r2SCAN+U gives CoSc2IrO8 [Cmmm] (at 300 K) a median mean free path of heat-carrying phonons of 29 nm, a median phonon group velocity (heat-carrying modes) of 3.5 km/s and a median τ of heat-carrying phonons of 7.8 ps. r²SCAN predicts that Ta2N [P-31m] (at 600 K) has a median mean free path of heat-carrying phonons of 38 nm, a median phonon group velocity (heat-carrying modes) of 1.7 km/s and a median τ of heat-carrying phonons of 24 ps. r2SCAN+rVV10 gives SnGe3S4 [Pm, #6] (300 K) a median mean free path of heat-carrying phonons of 22 nm, a median phonon group velocity (heat-carrying modes) of 1.9 km/s and a median τ of heat-carrying phonons of 9.9 ps. r2SCAN+rVV10 predicts that AgIn4AlTe8 [P-42m, #111] (600 K) has a median mean free path of heat-carrying phonons of 14 nm, a median phonon group velocity (heat-carrying modes) of 1.3 km/s and a median τ of heat-carrying phonons of 11 ps.